[r2SCAN+SOC] InMg2K2Cl7 in I4/mmm: hole-band spin splitting = 0.00 meV, linear spin-splitting coefficient for holes = 0.00 eV Å, conduction-band spin splitting = 0.00 meV, coefficient α of the linear-in-k spin splitting in the conduction band = 0.00 eV Å
[r2SCAN+SOC] LiLaBiH in P4/nmm: hole-band spin splitting = 0.00 meV, linear spin-splitting coefficient for holes = 0.00 eV Å, conduction-band spin splitting = 0.00 meV, coefficient α of the linear-in-k spin splitting in the conduction band = 0.00 eV Å